Calculated properties

A substitutional tin impurity at the gallium site paired with the fluorine interstitial in wurtzite gallium nitride (P6_3mc, no. 186) was studied in HSE06 (remark: shallow levels aren't counted), where its highest stable charge state q_max equals 1 e and its lowest stable charge state equals 0 e.

Within r²SCAN+U, Sr2La2Cu3FeO10 (Pbam, no. 55) is found to have a d(log moment)/d(log volume) of 0.42 and a K of 144 GPa.